DFT results

GW (G0W0 from r²SCAN) gives Sr3Ga3Ge2NbO14 in P321, trigonal a calculated band gap Eg of 5.88 eV.

Measurements on ThO2 (Fm-3m) find a band gap of 5.5 eV (approximate). HSE06, corrected for spin-orbit coupling predicts that cubic ThO2 has a calculated band gap Eg of 6.11 eV.

r2SCAN gives LiSH in Ama2, orthorhombic a calculated band gap Eg of 3.95 eV.

r²SCAN+rVV10 gives Ni(NH3)4(SCN)2 in C2/m, monoclinic a calculated band gap Eg of 3.24 eV.